PBEsol run on Sr2MgIn3 (Cm) finished: volume of the unit cell = 348.9 Å³, number of atoms in the cell = 12
PET-OMat-S (machine-learned potential) run on IrCu (Pm-3m) finished: volume of the unit cell = 26.34 Å³, number of formula units Z = 1
PBEsol run on rock-salt YN (Fm-3m) finished: volume of the unit cell = 114.5 Å³, number of formula units Z = 4
PBEsol run on Sr4SbNBr2 (P21/m) finished: volume of the unit cell = 489.1 Å³, number of atoms in the cell = 16
SOGGA11 run on TiNb2Si2 (P4/mbm) finished: volume of the unit cell (Z = 2) = 158.8 Å³
PBEsol run on La4Pt4Sb3As (Imm2) finished: volume of the unit cell = 574.0 Å³, number of formula units Z = 2
r2SCAN run on SiB6 (R-3m) finished: volume of the unit cell (hexagonal axes) = 388.5 Å³, number of formula units Z = 6
MACE-MPA-0 (machine-learned potential) run on Mg3Mn3Se4Te2 (P3m1) (remark: not the ground state) finished: volume of the unit cell = 345.9 Å³, number of formula units Z = 1, volume per atom = 28.82 Å³
PBEsol run on In5B2Sb7 (I-4m2) finished: volume of the unit cell = 818.2 Å³, number of formula units Z = 2, volume per atom = 29.22 Å³
HSE06+D3(BJ) run on Sn3S5Te (P31m) finished: volume of the unit cell = 210.0 Å³, number of formula units Z = 1
r2SCAN+rVV10 run on C10H4N4S4 (P21/c) finished: volume of the unit cell = 557.9 Å³, number of formula units Z = 2
PET-OMat-S (machine-learned potential) run on TiCoCuAl (Pmm2) finished: volume of the unit cell = 53.13 Å³, number of formula units Z = 1